{"compound": "BaOsAsO6", "space_group": "#149", "method": "MACE-MPA-0 (machine-learned potential)", "remark": "not the ground state", "unit-cell volume (Z = 1) [Å³]": 135.9}
{"compound": "KAgMgSeS", "space_group": "#2", "method": "PET-MAD-S 1.6 (machine-learned potential)", "volume of the conventional unit cell [Å³]": 272.0, "number of formula units Z": 2}
{"compound": "Ge3Si2C", "space_group": "Cm", "method": "PET-OMAD-S (machine-learned potential)", "unit cell volume [Å³]": 208.7, "number of atoms in the cell": 12, "volume per atom [Å³]": 17.39}
{"compound": "Y3C2", "space_group": "#164", "method": "optB86b-vdW", "unit cell volume [Å³]": 102.4, "number of formula units Z": 1, "volume per atom [Å³]": 20.49}
{"compound": "La2VAlO6", "space_group": "#123", "method": "DFT-PBE", "unit-cell volume [Å³]": 115.6, "number of atoms in the cell": 10}
{"compound": "Mg4AuCu2Ga", "space_group": "R-3m", "method": "DFT (r2SCAN)", "unit cell volume (hexagonal axes) [Å³]": 395.9, "number of atoms in the cell": 24}
{"compound": "ScZrAs", "space_group": "P4/nmm", "method": "DFT (r2SCAN)", "cell volume [Å³]": 121.3, "number of atoms in the cell": 6}
{"compound": "TiFe2Be", "space_group": "Fm-3m", "method": "DFT (r2SCAN)", "cell volume V [Å³]": 177.9, "number of atoms in the cell": 16}
{"compound": "D03 Fe3Ga", "space_group": "Fm-3m", "method": "SCAN", "remark": "doubtful", "unit cell volume [Å³]": 191.3, "number of formula units Z": 4, "volume per atom [Å³]": 11.96}
{"compound": "ordered Ba0.5Sr0.5TiO3", "space_group": "#44", "method": "rigid-ion Morse (force field)", "remark": "doubtful", "volume of the unit cell [Å³]": 249.2, "number of atoms in the cell": 20}
{"compound": "Ta2NbMo3", "space_group": "C2/m", "method": "DFT-PBEsol", "conventional cell volume (12 atoms) [Å³]": 196.3, "volume per atom [Å³]": 16.36}
{"compound": "CsDyZnTe3", "space_group": "#63", "method": "DFT (r2SCAN)", "volume of the unit cell (Z = 4) [Å³]": 881.5}
{"compound": "BeMgGeTe4", "space_group": "#82", "method": "DFT-PBEsol", "unit cell volume (Z = 2) [Å³]": 411.2, "volume per atom [Å³]": 29.37}
{"compound": "Sn2GePb", "space_group": "P-4m2", "method": "DFT (r2SCAN)", "cell volume [Å³]": 133.8, "number of atoms in the cell": 4, "volume per atom [Å³]": 33.46}
{"compound": "Cd24Zn7MnO32", "space_group": "#8", "method": "DFT (r2SCAN)", "unit cell volume [Å³]": 1928, "number of formula units Z": 2, "volume per atom [Å³]": 15.06}
{"compound": "HfSiO4", "space_group": "I41/amd", "method": "MS1", "volume of the conventional unit cell [Å³]": 257.9, "number of atoms in the cell": 24}